Crystal	Space group	Functional	Result
Zr4N3	I4/mmm	DFT (r2SCAN)	shear elastic modulus 86.1 GPa; modulus of elasticity in tension 228 GPa; Poisson ratio 0.32; theoretical density 6.97 g/cm³; incompressibility K 217 GPa; universal anisotropy factor A$_{U}$ 1.4
cubic Po1 Yb1	Fm-3m, No. 225	r2SCAN+rVV10	formation energy from the elements -1.51 eV atom⁻¹
monoclinic Mg1 Pd1 Zn6	C2/m, No. 12	DFT (r2SCAN)	Pd quadrupolar coupling constant C$_{Q}$ (absolute value) 57.5 MHz; highest Pd NQR frequency 17.0 MHz
Cs2InTiBr6	C2/m	r2SCAN+U+rVV10	electron density-of-states effective mass 4.1 mₑ; electron effective density of states (Nc) at 300 K 2.1e+20 cm⁻³; separation between the lowest conduction band and the next one of the same spin 0.06 eV; exchange splitting between the conduction band minima of the two spin channels 0.26 eV; hole effective mass 1.6 mₑ; m*$_{DOS}$,h 3.4 mₑ